Computed values

According to HSE06 hybrid DFT, SrHOI (P6_3mc) has a conventional cell volume of 183.4 Å³ and a number of atoms in the cell of 8.
According to r2SCAN meta-GGA, potassium hexafluoropalladate(IV) (P-3m1) has a conventional cell volume of 130.3 Å³ and a number of formula units Z of 1.
At the r2SCAN meta-GGA level, vanadium(III) fluoride (R-3c) shows a conventional cell volume (hexagonal axes, 24 atoms) of 300.7 Å³.
According to PET-OMat-S (machine-learned potential), CdZnO2 (P3m1) has a conventional cell volume of 58.51 Å³ and a number of formula units Z of 1.